Simulation summary

LaCo3Ga2 (P6/mmm)
functional: r2SCAN
net magnetic moment: 0.00 μB per formula unit

Sc4Se3S (R-3m)
functional: r2SCAN+rVV10
net magnetic moment: 0.00 μB per formula unit

2H delafossite YCuO2
functional: r2SCAN+rVV10
net magnetic moment: 0.00 μB per formula unit

RbMnVBr6 (P312)
functional: r2SCAN
remark: another spin order may be lower
net magnetic moment: 7.00 μB per formula unit

Li(NH3)Cl (P21)
functional: optB86b-vdW
net magnetic moment: 0.00 μB per formula unit

LiAlGe2N4 (Pc)
functional: r2SCAN
net magnetic moment: 0.00 μB per formula unit

SiN2S3O14 (P321)
functional: rev-vdW-DF2
net magnetic moment: 0.00 μB per formula unit

Cu2SnO5 (C2/c)
functional: r2SCAN
net magnetic moment: 0.00 μB per formula unit

KCoF4 (P21/m)
functional: r2SCAN+U
net magnetic moment: 0.00 μB per formula unit

ZrCoNiSi2 (I-4m2)
functional: SCAN
remark: other calculations of this phase find no net moment
net magnetic moment: 1.34 μB per formula unit

IrRhCo2 (I-4m2)
functional: HSE06
net magnetic moment: 4.88 μB per formula unit

ferroelectric lithium niobate (R3c)
functional: r2SCAN+rVV10
net magnetic moment: 0.00 μB per formula unit

PuGe3 (Pm-3m)
functional: SCAN+rVV10
remark: not the ground state
net magnetic moment: 5.02 μB per formula unit

Mn3Si2O(PO4)6 (P-31c)
functional: r2SCAN+U
net magnetic moment: 0.00 μB per formula unit

TlSbSe2 (R3m)
functional: r2SCAN
net magnetic moment: 0.00 μB per formula unit

GdV2Ru4Si2 (P4/nmm)
functional: r2SCAN
net magnetic moment: 0.00 μB per formula unit

Ni3TeSe (R3)
functional: r2SCAN+rVV10
net magnetic moment: 0.00 μB per formula unit

inverse spinel cobalt ferrite (Imma)
functional: rev-vdW-DF2
net magnetic moment: 3.00 μB per formula unit

La3NiO4 (Cmmm)
functional: r2SCAN
net magnetic moment: 0.00 μB per formula unit

Y2Ti3O7S2 (Cmc21)
functional: r2SCAN
net magnetic moment: 0.00 μB per formula unit

MnRh2Ga (I4/mmm)
functional: PBEsol
remark: another spin order may be lower
net magnetic moment: 4.09 μB per formula unit

AgRuO3 (R-3)
functional: r2SCAN
net magnetic moment: 0.00 μB per formula unit

antiperovskite tetracobalt nitride
functional: r2SCAN
net magnetic moment: 6.73 μB per formula unit

Na3LiW2O8 (P1)
functional: r2SCAN+rVV10
net magnetic moment: 0.00 μB per formula unit

NbVO4 (Cmcm)
functional: PBEsol+SOC
remark: another spin order may be lower
net magnetic moment: 2.00 μB per formula unit

MnSbO4 (P2/c)
functional: optB86b-vdW+U+SOC
remark: other calculations of this phase find no net moment
net magnetic moment: 3.95 μB per formula unit

YGa3Ge (Pnma)
functional: r2SCAN
net magnetic moment: 0.00 μB per formula unit

Mn3SnC (Cmcm)
functional: r2SCAN
remark: another spin order may be lower
net magnetic moment: 8.84 μB per formula unit

Bi3Rh3O11 (Pn-3)
functional: r2SCAN
remark: the magnetic order is undecided
net magnetic moment: 0.00 μB per formula unit

FeCd2 (Cmcm)
functional: PBEsol
remark: another spin order may be lower
net magnetic moment: 2.45 μB per formula unit

ZnBe2S3 (Fdd2)
functional: HSE06
net magnetic moment: 0.00 μB per formula unit

Ca3VSe4 (Pm-3m)
functional: LDA+U
net magnetic moment: 0.00 μB per formula unit